DFT results

When Ge2O3F2 [#2] (at 300 K) is calculated with r2SCAN meta-GGA, the median free path (heat carriers) is 31 nm, the median speed (heat carriers) is 3.8 km/s and the median lifetime (heat carriers) is 7.3 ps.
We ran r2SCAN meta-GGA on CaGa2As2 [#166] (at 600 K) and found that its median free path (heat carriers) is 14 nm, its median speed (heat carriers) is 2.3 km/s and its median lifetime (heat carriers) is 5.7 ps.
When ZnNiP2O7 [#2] (at 600 K) is calculated with r²SCAN+U, the median free path (heat carriers) is 12 nm, the median speed (heat carriers) is 3.5 km/s and the median lifetime (heat carriers) is 3.1 ps.
When K2HgO2 [I4/mmm] (at 300 K) is calculated with r2SCAN meta-GGA, the median free path (heat carriers) is 33 nm, the median speed (heat carriers) is 1.6 km/s and the median lifetime (heat carriers) is 18 ps.
When TiS3 [P21/m] (at 600 K) is calculated with r²SCAN+rVV10, the median free path (heat carriers) is 15 nm, the median speed (heat carriers) is 3.2 km/s and the median lifetime (heat carriers) is 4.6 ps.
We ran r²SCAN+rVV10 on MoO2F2 (molybdenum dioxydifluoride) [#63] (at 600 K) and found that its median free path (heat carriers) is 2.2 nm, its median speed (heat carriers) is 2.7 km/s and its median lifetime (heat carriers) is 0.61 ps.
We ran r2SCAN meta-GGA on LiScPdGe [#216] (at 300 K) and found that its median free path (heat carriers) is 35 nm, its median speed (heat carriers) is 2.6 km/s and its median lifetime (heat carriers) is 10 ps.
When Li2FeF5 [#15] (at 300 K) is calculated with r²SCAN+U, the median free path (heat carriers) is 7.1 nm, the median speed (heat carriers) is 2.6 km/s and the median lifetime (heat carriers) is 2.0 ps.
We ran r²SCAN+rVV10 on Ag2CdP2S6 [#15] (at 300 K) and found that its median free path (heat carriers) is 38 nm, its median speed (heat carriers) is 2.0 km/s and its median lifetime (heat carriers) is 17 ps.
We ran r2SCAN meta-GGA on In2WO6 [#136] (at 600 K) and found that its median free path (heat carriers) is 18 nm, its median speed (heat carriers) is 3.0 km/s and its median lifetime (heat carriers) is 4.6 ps.
When Ba2Mo3O10 [#12] (at 300 K) is calculated with r²SCAN+U, the median free path (heat carriers) is 8.8 nm, the median speed (heat carriers) is 2.2 km/s and the median lifetime (heat carriers) is 3.2 ps.
When PdTiF6 [#148] (at 600 K) is calculated with r2SCAN meta-GGA, the median free path (heat carriers) is 9.5 nm, the median speed (heat carriers) is 2.9 km/s and the median lifetime (heat carriers) is 2.9 ps.
When AuSiP [#160] (at 600 K) is calculated with r2SCAN meta-GGA, the median free path (heat carriers) is 19 nm, the median speed (heat carriers) is 3.6 km/s and the median lifetime (heat carriers) is 5.8 ps.
When CuMnIn2Te4 [#121] (at 300 K) is calculated with r²SCAN+rVV10, the median free path (heat carriers) is 22 nm, the median speed (heat carriers) is 1.3 km/s and the median lifetime (heat carriers) is 18 ps.
We ran r2SCAN meta-GGA on GaAl3O6 [R-3] (at 300 K) and found that its median free path (heat carriers) is 95 nm, its median speed (heat carriers) is 5.4 km/s and its median lifetime (heat carriers) is 14 ps.
We ran r²SCAN+rVV10 on CaAgBi [#186] (at 300 K) and found that its median free path (heat carriers) is 21 nm, its median speed (heat carriers) is 1.6 km/s and its median lifetime (heat carriers) is 12 ps.
We ran r2SCAN meta-GGA on Ta2Co2AlSb [#122] (at 300 K) and found that its median free path (heat carriers) is 110 nm, its median speed (heat carriers) is 3.0 km/s and its median lifetime (heat carriers) is 33 ps.
When Mg2ScCr3S8 [#166] (at 300 K) is calculated with r2SCAN meta-GGA, the median free path (heat carriers) is 150 nm, the median speed (heat carriers) is 3.3 km/s and the median lifetime (heat carriers) is 36 ps.
We ran r2SCAN meta-GGA on CaAl2As2 [#166] (at 600 K) and found that its median free path (heat carriers) is 20 nm, its median speed (heat carriers) is 2.9 km/s and its median lifetime (heat carriers) is 6.3 ps.
We ran r²SCAN+rVV10 on FrCmCl4 [#2] (at 300 K) and found that its median free path (heat carriers) is 15 nm, its median speed (heat carriers) is 1.3 km/s and its median lifetime (heat carriers) is 10 ps.
When Ca3Cu2O5 [#71] (at 300 K) is calculated with r2SCAN meta-GGA, the median free path (heat carriers) is 12 nm, the median speed (heat carriers) is 3.8 km/s and the median lifetime (heat carriers) is 3.6 ps.
When AmAsO4 (americium(III) arsenate) [#88] (at 300 K) is calculated with r2SCAN meta-GGA, the median free path (heat carriers) is 56 nm, the median speed (heat carriers) is 2.6 km/s and the median lifetime (heat carriers) is 21 ps.
We ran r2SCAN meta-GGA on face-centered cubic palladium (at 600 K) and found that its median free path (heat carriers) is 4.6 nm, its median speed (heat carriers) is 2.1 km/s and its median lifetime (heat carriers) is 1.8 ps.
When LaAcO2Te [#107] (at 300 K) is calculated with r2SCAN meta-GGA, the median free path (heat carriers) is 28 nm, the median speed (heat carriers) is 2.0 km/s and the median lifetime (heat carriers) is 14 ps.
We ran r2SCAN meta-GGA on BaCu2F8 [#5] (at 300 K) and found that its median free path (heat carriers) is 6.6 nm, its median speed (heat carriers) is 1.9 km/s and its median lifetime (heat carriers) is 2.9 ps.
When ordered MgSe0.75S0.25 [#160] (at 300 K) is calculated with r²SCAN+rVV10, the median free path (heat carriers) is 73 nm, the median speed (heat carriers) is 2.5 km/s and the median lifetime (heat carriers) is 30 ps.
When ordered CuIn0.5Ga0.5Se2 [#82] (at 300 K) is calculated with r2SCAN meta-GGA, the median free path (heat carriers) is 260 nm, the median speed (heat carriers) is 2.2 km/s and the median lifetime (heat carriers) is 110 ps.
When Gd2GeB2O8 [#60] (at 300 K) is calculated with r2SCAN meta-GGA, the median free path (heat carriers) is 56 nm, the median speed (heat carriers) is 2.7 km/s and the median lifetime (heat carriers) is 19 ps.
When Mg2TaN3 [#15] (at 600 K) is calculated with r2SCAN meta-GGA, the median free path (heat carriers) is 69 nm, the median speed (heat carriers) is 3.6 km/s and the median lifetime (heat carriers) is 18 ps.
We ran r²SCAN+U on NiTiF6 [#148] (at 300 K) and found that its median free path (heat carriers) is 16 nm, its median speed (heat carriers) is 2.9 km/s and its median lifetime (heat carriers) is 5.2 ps.
When ThNCl [P4/nmm] (at 600 K) is calculated with r2SCAN meta-GGA, the median free path (heat carriers) is 5.7 nm, the median speed (heat carriers) is 2.6 km/s and the median lifetime (heat carriers) is 2.9 ps.
We ran r2SCAN meta-GGA on Ca6HfS8 [#225] (at 600 K) and found that its median free path (heat carriers) is 13 nm, its median speed (heat carriers) is 2.7 km/s and its median lifetime (heat carriers) is 4.9 ps.